DFT results

1. barite (barium sulfate): optB88-vdW volume of the conventional unit cell 348.2 Å³, number of formula units Z 4
2. ZrSiO4 (P4/mmm): SevenNet-l3i5 (machine-learned potential) volume of the conventional unit cell (6 atoms) 57.89 Å³
3. F$_6$Tl$_2$W (P$\bar{3}$m1): LDA volume of the conventional unit cell 133.8 Å³, number of formula units Z 1
4. La4Ge2As (I-42d): r²SCAN volume of the conventional unit cell (28 atoms) 814.5 Å³
5. AuZn (P4/nmm): r2SCAN+SOC volume of the conventional unit cell 64.24 Å³, number of atoms in the cell 4
6. Cr$_3$GaRh$_4$ (I4/mmm): r²SCAN volume of the conventional unit cell (16 atoms) 217.9 Å³
7. C$_{10}$H$_{12}$Br$_7$Mo$_3$S$_8$ (P$\bar{1}$): r2SCAN+rVV10 volume of the conventional unit cell (80 atoms) 1356 Å³, volume per atom 16.95 Å³
8. TlSe-type thallium indium disulfide: r2SCAN+rVV10 volume of the conventional unit cell 404.6 Å³, number of atoms in the cell 16, volume per atom 25.29 Å³
9. LaNi$_2$Si$_2$ (I4/mmm): HSE volume of the conventional unit cell 161.7 Å³, number of atoms in the cell 10
10. F$_7$Fr$_3$U (Cm): r2SCAN+U volume of the conventional unit cell 553.3 Å³, number of formula units Z 2
11. Al$_4$At$_4$SeTe$_3$ (P1): r2SCAN+D3(BJ) volume of the conventional unit cell 444.0 Å³, number of atoms in the cell 12
12. Y$_2$Zr$_2$O$_7$ (yttrium zirconate) (Fd$\bar{3}$m): GGA-PBEsol volume of the conventional unit cell (Z = 8) 1135 Å³, volume per atom 12.90 Å³
13. C$_6$HfNb$_3$Ta$_2$ (P4mm): r²SCAN volume of the conventional unit cell (12 atoms) 136.6 Å³
14. CrTaO$_4$ (chromium tantalate) (I4$_1$md): HSE volume of the conventional unit cell 259.9 Å³, number of formula units Z 4, volume per atom 10.83 Å³
15. MgC4O4 (I41/amd): HSE volume of the conventional unit cell 410.0 Å³, number of formula units Z 4, volume per atom 11.39 Å³
16. HfNCl (R-3m): rev-vdW-DF2 volume of the conventional unit cell (hexagonal axes) 304.5 Å³, number of formula units Z 6
17. IrNiPtTi (Pmmm): r2SCAN+rVV10 volume of the conventional unit cell 54.00 Å³, number of atoms in the cell 4
18. Au$_4$BiGe$_4$Sb$_3$ (P3m1): BEEF-vdW volume of the conventional unit cell 284.7 Å³, number of atoms in the cell 12
19. Pb6TeSe3Br4 (P1): r²SCAN volume of the conventional unit cell 502.1 Å³, number of formula units Z 1
20. B$_2$CsGaO$_5$ (C2): r2SCAN+rVV10 volume of the conventional unit cell (Z = 2) 282.2 Å³
21. C$_2$Cr$_2$MoTa (Pm): r²SCAN volume of the conventional unit cell (6 atoms) 68.65 Å³
22. InLiO (P4/mmm): SevenNet-0 (machine-learned potential) volume of the conventional unit cell (Z = 1) 41.57 Å³
23. RhRuTi$_2$ (Fm$\bar{3}$m): LDA volume of the conventional unit cell (16 atoms) 224.6 Å³
24. Mg2Zn3SeS4 (I-4m2): r²SCAN volume of the conventional unit cell 428.0 Å³, number of formula units Z 2, volume per atom 21.40 Å³